Simulation summary

Zr2Ta3Re [P63/mmc] by r2SCAN meta-GGA → cell volume 234.2 Å³, number of formula units Z 2
orthorhombic Ta5WRu6 [Immm, no. 71] by r2SCAN meta-GGA → cell volume (Z = 2) 373.9 Å³
tetragonal Sc2AlN3 [I4/mmm, no. 139] by WC → cell volume 125.1 Å³, number of formula units Z 2
TiHg [P4/nmm] by DFT (PBEsol) → cell volume 73.68 Å³, number of atoms in the cell 4
rhombohedral LaAgSeTe [R-3m, no. 166] by r²SCANh → cell volume (hexagonal axes, 24 atoms) 714.0 Å³
tetragonal KCo2Te2 [I4/mmm, no. 139] by DFT (PBE) → cell volume (10 atoms) 240.9 Å³
orthorhombic ordered HgS0.75Te0.25 [Pmn2_1, no. 31] by r²SCAN+D4 → cell volume 445.6 Å³, number of atoms in the cell 16
YbMg2SbBi [P3m1] by SCAN → cell volume (Z = 1) 142.2 Å³, volume per atom 28.44 Å³
rhombohedral In2Al2PSb3 [R3m, no. 160] by DFT-LDA → cell volume (hexagonal axes) 693.0 Å³, number of formula units Z 3, volume per atom 28.88 Å³
trigonal Li4Ga4SSe7 [P3m1, no. 156] by r²SCAN+D3(BJ) → cell volume 320.6 Å³, number of formula units Z 1
Pd3Ni7 [C2/m] by DFT (PBEsol) → cell volume 235.1 Å³, number of formula units Z 2
monoclinic NaTl2LuF6 [C2/m, no. 12] by r2SCAN meta-GGA → cell volume 334.2 Å³, number of formula units Z 2
tetragonal Li3PS4 [I-42m, no. 121] by HSE06 hybrid DFT → cell volume 312.3 Å³, number of formula units Z 2
hexagonal MnPd5 [P-62m, no. 189] by DFT-LDA (remark: not the ground state) → cell volume (6 atoms) 84.16 Å³
hexagonal Ni5Si [P-62m, no. 189] by r2SCAN meta-GGA → cell volume 62.38 Å³, number of atoms in the cell 6
tetragonal ordered Mg0.6Zn0.4Se [I4/mmm, no. 139] by DFT-LDA → cell volume 385.8 Å³, number of atoms in the cell 20
claudetite (As2O3) by r²SCAN+rVV10 → cell volume (Z = 4) 306.4 Å³, volume per atom 15.32 Å³
KPuF6 [P-31c] by r2SCAN meta-GGA → cell volume (Z = 2) 317.9 Å³
wurtzite HgSe [P63mc] by DFT (PBE) → cell volume 123.5 Å³, number of atoms in the cell 4
tetragonal Mg4RhNi [I422, no. 97] by DFT (PBEsol) → cell volume 209.9 Å³, number of atoms in the cell 12
rhombohedral LaSc2LuO6 [R3, no. 146] by DFT (PBEsol) → cell volume (hexagonal axes) 384.9 Å³, number of atoms in the cell 30
orthorhombic Nb5Pt3 [Cmmm, no. 65] by optB88-vdW → cell volume 274.8 Å³, number of formula units Z 2, volume per atom 17.17 Å³
tetragonal MgZnSn2As4 [I-4, no. 82] by r²SCAN+rVV10 → cell volume (16 atoms) 418.4 Å³
monoclinic Tl3AlGa2Se5Te [Cm, no. 8] by PBE+D4 → cell volume (24 atoms) 682.0 Å³